Simulation summary

DFT-r2SCAN run on ThRh2Cd (space group P4/mmm, No. 123) finished: formation energy = -0.7 eV per atom